DFT results

Calculations on TiAmSi3O9 (space group P-6c2) with r²SCAN+U yield a unit-cell volume of 359.8 Å³ and a number of atoms in the cell of 28.

With LAK, we obtain for B2 RuZr (space group Pm-3m) a unit-cell volume of 36.31 Å³, a number of atoms in the cell of 2 and a volume per atom of 18.16 Å³.

With SOGGA11, we obtain for Y3Mg5 (space group I4/mmm) a unit-cell volume of 447.2 Å³ and a number of atoms in the cell of 16.

With r2SCAN meta-GGA, we obtain for AgSbSe2F6 (space group C2/c) a unit-cell volume of 2189 Å³ and a number of atoms in the cell of 120.

Calculations on VGaFe3O8 (space group Cm) with r²SCAN+U yield a unit-cell volume (Z = 2) of 296.9 Å³.

Calculations on hexagonal close-packed Ir with r2SCAN meta-GGA yield a unit-cell volume of 28.70 Å³ and a number of atoms in the cell of 2.

With PBEsol+U, we obtain for SnO2 (space group Fd-3m) a unit-cell volume (Z = 8) of 695.5 Å³.

Calculations on SnTiO2 (space group P2/m) with r²SCAN+U+rVV10 yield a unit-cell volume (Z = 20) of 1190 Å³ and a volume per atom of 14.87 Å³.

With r²SCANh, we obtain for CdS2O7 (space group P21/c) a unit-cell volume (40 atoms) of 664.0 Å³ and a volume per atom of 16.60 Å³.

With r2SCAN meta-GGA, we obtain for Al2USi2 (space group Cmmm) a unit-cell volume of 353.0 Å³ and a number of atoms in the cell of 20.

Calculations on HgCsBO3 (space group C2/c) with r2SCAN meta-GGA yield a unit-cell volume of 505.9 Å³ and a number of formula units Z of 4.

With r2SCAN meta-GGA, we obtain for ordered Ge0.375Si0.625 (space group Pmm2) a unit-cell volume of 168.1 Å³ and a number of atoms in the cell of 8.